Calculations on the orthorhombic Ba2SiO4 (001) surface (space group #62) (terminated by Ba over 2 O) with r2SCAN meta-GGA yield an offset of occupied surface levels above the VB edge of 0.26 eV and a direction-averaged surface stress (tensile positive) of 0.7 N/m.

Calculations on the Bi3InS6 (010) surface (space group #36) (terminated by 2 S over S and 3 Bi) with r2SCAN+rVV10 yield an offset of occupied surface levels above the VB edge of 0.22 eV and a direction-averaged surface stress (tensile positive) of -0.7 N/m.

With r2SCAN+U, we obtain for the olivine FePO4 (110) surface (terminated by a half layer of O over Fe, a half layer of O and P) an offset of occupied surface levels above the VB edge of 0.50 eV, a bulk CBM minus lowest unoccupied surface-state energy of 0.19 eV and a direction-averaged surface stress (tensile positive) of -0.8 N/m.

Calculations on the AgMgNiF6 (001) surface (space group #15) (terminated by a half layer of Ag over 3 F) with r2SCAN+U yield an offset of occupied surface levels above the VB edge of 0.37 eV and a direction-averaged surface stress (tensile positive) of -0.4 N/m.

Calculations on the SrAgAsO4 (010) surface (space group #63) (terminated by a half layer of O over Ag) with r2SCAN meta-GGA yield an offset of occupied surface levels above the VB edge of 0.26 eV and a direction-averaged surface stress (tensile positive) of 0.9 N/m.

With r2SCAN meta-GGA, we obtain for the CaSnIrO6 (0001) surface (space group #163) (terminated by a half layer of Ca over 3 O) an offset of occupied surface levels above the VB edge of 0.19 eV and a direction-averaged surface stress (tensile positive) of -1.2 N/m.

Calculations on the Sr3(BO3)2 (01-12) surface (space group #167) (terminated by O over Sr) with r2SCAN meta-GGA yield an offset of occupied surface levels above the VB edge of 0.36 eV, a bulk CBM minus lowest unoccupied surface-state energy of 0.80 eV and a direction-averaged surface stress (tensile positive) of 0.6 N/m.

Calculations on the (110) surface of LaMoO4F (space group C2/m) (ending in half a plane of O over half a plane of O and Mo) with r2SCAN meta-GGA yield an offset of occupied surface levels above the VB edge of 0.56 eV and a direction-averaged surface stress (tensile positive) of 0.9 N/m.

Calculations on the farringtonite-type MgCo2(PO4)2 (001) surface (terminated by a half layer of Mg over O) with r2SCAN+U yield an offset of occupied surface levels above the VB edge of 0.31 eV, a bulk CBM minus lowest unoccupied surface-state energy of 0.48 eV and a direction-averaged surface stress (tensile positive) of -1.1 N/m.

Calculations on the BaSr2AlO4F (101) surface (space group #140) (terminated by a half layer of O2F over Sr, O, BaAl, O, Sr, O2F and Sr) with r2SCAN meta-GGA yield an offset of occupied surface levels above the VB edge of 0.25 eV, a bulk CBM minus lowest unoccupied surface-state energy of 1.56 eV and a direction-averaged surface stress (tensile positive) of 0.5 N/m.

Calculations on the C3H6KO7P (101) surface (space group #19) (terminated by H (out of KH) over H (out of HC), HO2 (out of KHO3), KO (out of KHO3), O, C (out of HC), P, C, H, K (out of KH) and H) with r2SCAN+rVV10 yield an offset of occupied surface levels above the VB edge of 0.17 eV and a direction-averaged surface stress (tensile positive) of -0.2 N/m.